First-principles data

- uranium copper phosphide (UCuP2) [I4/mmm, No. 139]: PET-OMat-S (machine-learned potential) volume of the unit cell (Z = 4) 263.2 Å³, volume per atom 16.45 Å³
- lead hafnium niobium oxide (Pb3HfNb2O9) [Cmmm, No. 65]: SevenNet-0 (machine-learned potential) unit cell volume (Z = 2) 421.6 Å³